Simulation summary

LiRbTe (space group P4/nmm) | PBEsol+D3(BJ) | cell volume 176.6 Å³ | number of atoms in the cell 6 | volume per atom 29.44 Å³
C14H15O22S4Sc3 (space group P-1) | r2SCAN+rVV10 | cell volume (58 atoms) 608.4 Å³
smithsonite (ZnCO3) (space group R-3c) | LDA | cell volume (hexagonal axes) 266.9 Å³ | number of formula units Z 6
SnGa2ZnN4 (space group I-4) | LDA | cell volume 192.8 Å³ | number of atoms in the cell 16
NbMo6 (space group R-3) | PBEsol | cell volume (hexagonal axes) 327.5 Å³ | number of atoms in the cell 21
ScYP2O8 (space group I-4m2) | PBEsol | cell volume 268.5 Å³ | number of atoms in the cell 24
MnSe (space group P63/mmc) | SevenNet-0 (machine-learned potential) | cell volume 77.37 Å³ | number of formula units Z 2
ReNa2RbO4 (space group I-4) | HSE06 | cell volume (16 atoms) 272.5 Å³
TlAl2TeBr5 (space group Pm) | HSEsol | cell volume 626.9 Å³ | number of atoms in the cell 18
Zr2GeSiO8 (space group I-4) | PBE | cell volume 249.8 Å³ | number of formula units Z 2 | volume per atom 10.41 Å³
La2O3 (space group R-3c) | r2SCAN-L (remark: doubtful: the cell isn't fully relaxed) | cell volume (hexagonal axes) 526.4 Å³ | number of atoms in the cell 30
L12 Cu3Pt | MACE-MPA-0 (machine-learned potential) | cell volume (Z = 1) 51.92 Å³